Task: estimate the r2SCAN+D3(BJ)-ATM result for Nb3Cu2 (I4/mmm).
Answer: unit cell volume (Z = 2) 155.1 Å³ and volume per atom 15.51 Å³

Q: What does GGA-PBEsol give for Ga3Al2AsNP3 (C2221)?
A: The volume of the conventional unit cell is 732.8 Å³, the number of atoms in the cell is 40 and the volume per atom is 18.32 Å³.

Task: estimate the r²SCAN result for Zr5BBi3 (P63/mcm).
Answer: volume of the unit cell 383.2 Å³ and number of atoms in the cell 18

Task: estimate the revPBE result for SrMg₃SiN₄ (I4₁/a, no. 88).
Answer: unit cell volume (Z = 16) 1878 Å³ and volume per atom 13.04 Å³

Task: estimate the r²SCAN result for K₃LuF₆ (P2₁/c, no. 14).
Answer: cell volume V 362.4 Å³ and number of formula units Z 2

Q: What does GGA-PBEsol give for Ba₂ZnWO₆ (Fm-3m, no. 225)?
A: The volume of the conventional unit cell is 528.0 Å³ and the number of atoms in the cell is 40.

Q: What does MS-PBEl give for Ga₄N₂PAs (P3m1, no. 156)?
A: The cell volume (Z = 1) is 131.3 Å³.

Q: What does PBEsol+D3 give for MgHg₅Se₄Te₂ (P3m1, no. 156)?
A: The unit cell volume (Z = 1) is 347.4 Å³.

Task: estimate the rVV10 result for GeSb₂Se₂Te₂ (R-3m, no. 166).
Answer: unit cell volume (hexagonal axes, 21 atoms) 605.8 Å³

Task: estimate the r2SCAN+rVV10 result for MgHgSe2 (I-42d).
Answer: conventional cell volume 438.9 Å³, number of atoms in the cell 16 and volume per atom 27.43 Å³

Task: estimate the r²SCAN result for Pb₃O(OH)₂I₂ (C2/m, no. 12).
Answer: unit cell volume (Z = 4) 972.8 Å³

Q: What does r²SCAN give for HfTiNi₂SiGe (Cm, no. 8)?
A: The cell volume (24 atoms) is 367.0 Å³.

Task: estimate the MACE-MPA-0 (machine-learned potential) result for Zn2SeTe (P3m1).
Answer: unit cell volume 214.3 Å³ and number of formula units Z 2

Q: What does r²SCAN give for Hf₃ZrN₄ (P6₃/mmc, no. 194)?
A: The cell volume V is 187.7 Å³ and the number of formula units Z is 2.

Task: estimate the GGA-PBEsol result for AgInI₄ (I-4, no. 82).
Answer: volume of the conventional unit cell 483.2 Å³ and number of formula units Z 2

Task: estimate the r2SCAN+U result for K₂NiO₂ (I4/mmm, no. 139).
Answer: volume of the unit cell (10 atoms) 196.7 Å³

Q: What does PET-OMAD-S (machine-learned potential) give for InGaSeTe (P4/mmm, no. 123)?
A: The unit cell volume is 99.94 Å³ and the number of formula units Z is 1.

Task: estimate the r²SCAN result for Al₂Te₄O₁₁ (P2₁/c, no. 14).
Answer: cell volume V 488.6 Å³ and number of atoms in the cell 34

Q: What does GGA-PBEsol give for CuPt-ordered Ga2PAs (R3m)?
A: The unit cell volume (hexagonal axes) is 256.1 Å³ and the number of formula units Z is 3.

Q: What does r²SCAN give for AuSb2Se (C2/m)?
A: The volume of the unit cell (8 atoms) is 195.2 Å³.

Q: What does r²SCAN give for BaErCuSe₃ (Cmcm, no. 63)?
A: The conventional cell volume is 611.5 Å³ and the number of formula units Z is 4.

Q: What does GGA-PBEsol give for Cs₂SiS₃ (C2/m, no. 12)?
A: The cell volume V (24 atoms) is 776.8 Å³ and the volume per atom is 32.37 Å³.

Q: What does GAM give for HfFeBC (P4/nmm, no. 129) (remark: not the ground state; doubtful)?
A: The volume of the unit cell (Z = 2) is 82.66 Å³ and the volume per atom is 10.33 Å³.

Task: estimate the r²SCAN result for Sr₂Zr₃O₈ (C2/m, no. 12).
Answer: unit-cell volume (26 atoms) 401.6 Å³